| Compound | Space group | Method | Remark | Computed band gap [eV] |
|---|---|---|---|---|
| BaTb2CoO5 | Immm, No. 71 | r²SCAN | 4f levels left out | 1.25 |